DFT (r2SCAN) gives Y2Ga3Al (space group Cm) a reflectance (450 nm) of 55 %, a reflectance (550 nm) of 52 %, a reflectance (633 nm) of 49 % and a reflectance (650 nm) of 50 %.